CH4AgClN2S (Pbca, No. 61) | r2SCAN+rVV10 | energy above hull (E_hull): 77 meV per atom | cohesive energy Ec: 3.79 eV/atom | calculated density: 2.99 g/cm3
Ag2 Fe1 Ga1 O4 (P-3m1, No. 164), at 600 K | r2SCAN+U | 50% thermal conductivity accumulation frequency: 89 1/cm | 90% thermal conductivity accumulation frequency: 243 1/cm
m-lanthanum niobate, Cr_Nb center | r2SCAN with HSE06 band edges | zero-phonon line (ZPL) for electron capture at q = +1: 2.88 eV | reorganisation energy λ for electron capture by a centre of charge +1: 0.92 eV | mean energy of the phonons coupled to electron capture by a center of charge +1: 86 meV | emission peak energy for radiative electron capture in charge state +1: 1.96 eV
La3 Sb1 Te2 (C2/c, No. 15), 121Sb Mössbauer parameters | r2SCAN+rVV10 | Sb Mössbauer isomer shift with respect to InSb: 1.21 mm/s | quadrupolar coupling constant at the Sb nucleus: 0.57 mm/s | Sb-site Vzz: -1.29 ×10²¹ V/m² | asymmetry parameter of the electric field gradient at Sb: 0.13